First-principles data

| Crystal | Symmetry | System | Theory | Remark | Defect formation energy at mid-gap [eV] |
|---|---|---|---|---|---|
| La3AgO6 (lanthanum silver oxide) | No. 10 | point defect Hf_La, chemical potentials from equilibrium with the decomposition products, lattice site 2n (0.39, 0.5, 0.23) | r2SCAN with HSE06 band edges | further charges may be stable | 1.08 |
| HfS2 | Fd-3m | Hf vacancy, in the growth that favours it most | r2SCAN with HSE06 band edges | further charges may be stable | 2.85 |
| InAsS4 | No. 82 | point defect Sn_In, growth conditions most conducive to defect formation | r2SCAN+rVV10 with HSE06 band edges | further charges may be stable | 0.60 |
| β-Si3N4 | - | point defect S_N, position 2c, fractional coordinates 1/3, 2/3, 0.25, growth conditions minimizing the defect's E_f | r2SCAN with HSE06 band edges | - | 3.10 |
| MgGa4O7 (magnesium gallium oxide) | No. 15 | point defect Cl_O, 8f site at (0.1, 0.24, 0.61), most favorable growth conditions for the defect | r2SCAN with HSE06 band edges | - | 0.12 |
| marcasite-type FeP2 | No. 58 | point defect N_P, growth conditions most conducive to defect formation | r2SCAN with HSE06 band edges | - | 2.90 |
| NbS3 | P21/c | Cl on S's site, site 4e at 0.13 0.07 0.92, in the growth that favours it most | r2SCAN+rVV10 with HSE06 band edges | - | 1.13 |
| Na2RbBO3 | No. 59 | point defect Mg_Na, growth conditions most conducive to defect formation | r2SCAN with HSE06 band edges | further charges may be stable | 0.00 |
| BiInS3 | P21/m | S on Bi's site, in the growth that favours it most | r2SCAN+rVV10 with HSE06 band edges | - | 0.84 |
| CuHg2AlS4 | I-4 | Sm on Hg's site, site 2c at 0 0.5 0.25, in the growth that favours it most | r2SCAN with HSE06 band edges | - | 0.88 |
| 4H-SiC | - | point defect Sb_C, Wyckoff 2b, x = 1/3, y = 2/3, z = 0.44, at the chemical potential limit most favourable to the defect | r2SCAN with HSE06 band edges | further charges may be stable | 6.55 |
| Ca6SnO8 | Fm-3m | N on O's site, site 24e at 0.22 0 0, in the growth that favours it most | r2SCAN with HSE06 band edges | - | 3.39 |
| monoclinic NaSbS2 | C2/c | interstitial S, in the growth that favours it most | r2SCAN with HSE06 band edges | further charges may be stable | 0.95 |
| Bi2MgO4 (bismuth magnesium oxide) | No. 12 | point defect Cl_O, most favourable growth environment for this defect, position 4i, (x, y, z) = (0.38, 0, 0.55) | r2SCAN with HSE06 band edges | - | 1.17 |
| Ba2GeO4 | No. 14 | point defect H_i, growth conditions most conducive to defect formation | r2SCAN with HSE06 band edges | - | 0.69 |
| SrCa4P8 (strontium calcium phosphide) | No. 12 | point defect Si_P, most favourable growth environment for this defect, position 4i, (x, y, z) = (0.45, 0, 0.34) | r2SCAN with HSE06 band edges | further charges may be stable | 0.01 |
| MgCdTe2 (magnesium cadmium telluride) | No. 8 | point defect Li_Mg, 2a site (0.25, 0, 0.75), most favorable growth conditions for the defect | r2SCAN+rVV10 with HSE06 band edges | - | 0.20 |
| Cd4Te3S | No. 25 | point defect Te_Cd, 1a site (0, 0, 0), most favorable growth conditions for the defect | r2SCAN+rVV10 with HSE06 band edges | - | 1.63 |
| HgCd3Te4 (mercury cadmium telluride) | No. 121 | point defect Va_Cd, 2b position, fractional coordinates 0, 0, 0.5, optimal growth conditions for forming the defect | r2SCAN+rVV10 with HSE06 band edges | further charges may be stable | 1.08 |
| SrSeO3 | No. 11 | point defect H_i, growth conditions most conducive to defect formation | r2SCAN with HSE06 band edges | - | 1.42 |
| Mg3P2 | Ia-3 | P vacancy, site 8a at 0 0 0, in the growth that favours it most | r2SCAN with HSE06 band edges | - | 1.11 |
| BaZn3V2O10H2 | No. 166 | point defect Va_Zn, growth conditions most conducive to defect formation | r2SCAN with HSE06 band edges | By its imaginary polar vibration the perfect crystal would distort at 0 K, and these numbers are for the undistorted form | 0.99 |
| Mg2HgSe3 | Cc | Hg vacancy, in the growth that favours it most | r2SCAN+rVV10 with HSE06 band edges | - | 1.84 |
| InAgTeS | No. 9 | point defect N_S, growth conditions most conducive to defect formation | r2SCAN+rVV10 with HSE06 band edges | - | 3.02 |
| LaS2 | Pnma | Cl on S's site, site 8d at 0.13 0.57 0.24, in the growth that favours it most | r2SCAN with HSE06 band edges | - | 0.51 |
| alpha-AlF3 | - | point defect Cl_F, growth conditions most conducive to defect formation | r2SCAN with HSE06 band edges | - | 1.31 |
| rock-salt AlN | - | point defect Al_N, growth conditions most conducive to defect formation | r2SCAN with HSE06 band edges | further charges may be stable | 13.08 |
| Sr2MgAs2 (strontium magnesium arsenide) | No. 36 | point defect C_As, 4a site (0, 0.17, 0.73), most favorable growth conditions for the defect | r2SCAN+rVV10 with HSE06 band edges | - | 1.94 |
| Mg2ZnO3 (magnesium zinc oxide) | No. 36 | point defect Al_Zn, growth conditions most conducive to defect formation | r2SCAN with HSE06 band edges | further charges may be stable | -0.79 |
| Y2C3N6 | No. 12 | point defect La_Y, μi fixed by the host's decomposition phases | r2SCAN with HSE06 band edges | - | 0.19 |
| Ba3NF3 | No. 11 | point defect F_N, μi fixed by the host's decomposition phases | r2SCAN with HSE06 band edges | further charges may be stable | 0.03 |
| KSb (potassium antimonide) | No. 14 | point defect Sn_Sb, Wyckoff site 4e at 0.32, 0.17, 0.62, growth conditions giving the lowest defect formation energy | r2SCAN+rVV10 with HSE06 band edges | - | 0.53 |